Simulation summary

With an independent-particle absorption spectrum (r2SCAN+U), we obtain for Ba2CuO3 (space group C2/m) a limiting solar efficiency of a film 100 nm thick of 16.9 %. Calculations on GdTiSbO$_{6}$ (space group P312, trigonal) with DFT-r2SCAN yield a bulk modulus of 158 GPa. Calculations on the Hf-Rh-Zn-Ga compound Hf$_{3}$Rh$_{6}$Zn$_{2}$Ga (space group Immm, orthorhombic) (P = 5 GPa) with DFT-PBEsol (remark: without LO-TO splitting) yield a highest zone-center phonon frequency of 219 cm-1. With r2SCAN+rVV10, we obtain for a cubic La$_{2}$Zr$_{2}$O$_{7}$(110)/cubic KMgF$_{3}$(110) stack a work of separation of 0.720 J/m², a shortest distance across of 2.04 Å and an interface dipole of -0.609 eV. With r2SCAN+U, we obtain for CeB$_{4}$O$_{6}$(OH)$_{2}$Cl (space group Cc, monoclinic) a mean phonon frequency (Ce) of 126 cm-1, a mean phonon frequency (H) of 1673 cm-1, a mean phonon frequency (B) of 894 cm-1, a mean phonon frequency (O) of 567 cm-1 and a mean phonon frequency (Cl) of 167 cm-1. Calculations on the Co-Ni-Pt compound Co$_{5}$NiPt$_{2}$ (space group Amm2, orthorhombic) with DFT-PBEsol yield a volume of 11.7 Å³/atom. Calculations on Tl$_{3}$AcAs$_{2}$O$_{6}$ (space group P$\bar{3}$m1, trigonal) with DFT-r2SCAN yield an electrons per atom (filled shells, Tl 6s) of 1.8, a band centre from the valence band top (filled shells, Tl 6s) of -4.06 eV, an electrons per atom (filled shells, Tl 6p) of 0.6, a band centre from the valence band top (filled shells, Tl 6p) of -2.80 eV, an electrons per atom (filled shells, Ac 6d) of 1.3 and a band centre from the valence band top (filled shells, Ac 6d) of -4.09 eV. Calculations on RbLa2Br7 (space group Cmmm) with r2SCAN+rVV10 yield a quadrupole coupling size (La) of 21.0 MHz and a highest NQR line (La) of 4.22 MHz. With r2SCAN+U+rVV10 shifted to the HSE06 gap, we obtain for C$_{2}$H$_{18}$MnN$_{2}$O$_{12}$S$_{2}$ (space group P$\bar{1}$, triclinic) an onset of direct absorption at 1 per μm of 7.42 eV, a computed onset above band gap of 1.46 eV, an onset of direct absorption at 10 per μm of 8.95 eV, a direct absorption at 589 nm of 0.00 per μm and an efficiency of an ideal solar cell 0.5 μm thick by direct absorption of 0.0 %. With DFT-HSE06, we obtain for alpha-Y$_{2}$Si$_{2}$O$_{7}$ a computed least direct gap of 6.68 eV and a computed band gap with spin-orbit coupling of 6.54 eV. With DFT-r2SCAN, we obtain for CoSn2 (space group C2/m) a plasma frequency of 3.84 eV, a rms Fermi velocity of 4.44 ×10⁵ m/s, a resistivity times mean free path of 15.4 ×10⁻¹⁶ Ω m², a lowest plasma frequency of 2.93 eV, a highest plasma frequency of 4.24 eV and a resistivity times mean free path along best axis of 12.3 ×10⁻¹⁶ Ω m². With r2SCAN with spin–orbit coupling, we obtain for vanadium sulfide (VS$_{2}$) (space group R3m, rhombohedral) an orbital moments (spins along c, V) of -0.008 μB and an orbital moments (spins along a, V) of -0.004 μB. With DFT-r2SCAN, we obtain for barium magnesium antimonide (BaMg$_{2}$Sb$_{2}$) (space group P$\bar{3}$m1, trigonal) a computed band gap of 1.19 eV. With HSE06 with spin–orbit coupling, we obtain for electron transport in alpha-PbO (space group P4/nmm, tetragonal) a highest power factor over relaxation time (300 K) of 4.8 ×10¹⁰ W/(m K² s), a highest power factor over relaxation time (600 K) of 13 ×10¹⁰ W/(m K² s) and a highest power factor over relaxation time (900 K) of 24 ×10¹⁰ W/(m K² s). Calculations on Nd4Bi3 (space group I-43d) with r2SCAN+rVV10 (remark: 4f levels left out) yield a states at Fermi level with spin-orbit coupling of 0.83 per eV per atom. Calculations on the (010) surface of Cd3ZnO4 (space group Pmn21) with DFT-r2SCAN yield a surface energy of 0.92 J/m2. With DFT-r2SCAN, we obtain for potassium lithium zirconium oxide (K$_{2}$Li$_{14}$Zr$_{3}$O$_{14}$) (space group Immm, orthorhombic) an electron Frohlich coupling of 3.38, an electron polaron binding of 233 meV, a hole Frohlich coupling of 6.56 and a mean longitudinal polar phonon of 65 meV. With DFT-r2SCAN, we obtain for calcium silver fluoride (Ca$_{3}$Ag$_{5}$F$_{12}$) (space group P$\bar{6}$2m, hexagonal) a mean field temperature of 165 K, a Curie Weiss temperature of 165 K and a magnon bandwidth of 396 meV. Calculations on the Ba-Mg-Ga-Sn compound Ba$_{2}$MgGa$_{3}$Sn$_{4}$ (space group P$\bar{4}$m2, tetragonal) with DFT-r2SCAN yield a volume of 27.9 Å³/atom. Calculations on the (0001) surface plane of nickel niobium sulfide (NiNb$_{3}$S$_{6}$) (space group P6$_{3}$22, hexagonal) with DFT-r2SCAN yield a work function of 4.95 eV. Calculations on the (100) surface plane of strontium cobalt technetium oxide (Sr$_{2}$CoTcO$_{6}$) (space group I4/m, tetragonal) (film 10.9 angstroms in thickness) with DFT-r2SCAN (remark: not the ground state) yield a net magnetic moment of 0.20 μB/atom. Calculations on the Hf-V-In compound HfV$_{2}$In (space group P4/mmm, tetragonal) (cell parameters taken from HfZr$_{2}$In) with DFT-PBEsol (remark: doubtful) yield a mean Fermi velocity of 1.768 10⁵ m/s. Calculations on lanthanum cerium neodymium nitride (La$_{3}$CeNd$_{2}$N$_{6}$) (space group C2/m, monoclinic) with DFT-r2SCAN yield a unscreened plasma energy of free electrons of 2.71 eV, a least unscreened plasma energy over polarisations of 2.63 eV, a lowest plasmon of 12.17 eV, a sunlight absorbed by an opaque piece of 71 %, a daylight through a 10 nm film of 58 % and a width of hyperbolic range of 0.00 eV. Calculations on lanthanum beryllium oxide (La$_{2}$Be$_{2}$O$_{5}$) (space group C2/c, monoclinic) with DFT-r2SCAN yield a rms displacement at 298 K (La, a) of 0.080 Å, a rms displacement at 298 K (La, b) of 0.073 Å, a rms displacement at 298 K (La, c) of 0.071 Å, a rms displacement at 298 K (Be, a) of 0.075 Å, a rms displacement at 298 K (Be, b) of 0.072 Å and a rms displacement at 298 K (Be, c) of 0.075 Å.